Computed values

compound; symmetry; theory; result
CaRhB; P4/nmm; r2SCAN+rVV10; "monolayer thickness excluding van der Waals radii 4.60 Å; lattice strain on going from bulk to free-standing monolayer -0.6 %; centre-to-centre layer separation in the crystal 7.95 Å; closest atomic contact between neighboring layers 4.20 Å"
gold gallium telluride (AuGaTe₂); Ibam, #72; r2SCAN+rVV10; "monolayer thickness excluding van der Waals radii 3.03 Å; centre-to-centre layer separation in the crystal 4.80 Å; closest atomic contact between neighboring layers 3.63 Å"